Calculated properties

Q: What does revTPSS give for In2PAs in Pmn2_1 (remark: doubtful: it includes the strain energy of another functional's geometry)?
A: The ΔE_f is -0.16 eV atom⁻¹.

Q: What does r²SCAN give for SrCO3 in P6_3/mmc?
A: The ΔE_f is -2.31 eV atom⁻¹.
Experiment gives SrCO3 (Pnma) a formation enthalpy of -290.9 kcal/mol (298 K).

Task: estimate the rev-vdW-DF2 result for TiSn2S6 in P-31m.
Answer: ΔE_f -0.75 eV atom⁻¹

Task: estimate the r²SCAN result for Mn2InCr3Se8 in R-3m.
Answer: ΔE_f -0.85 eV atom⁻¹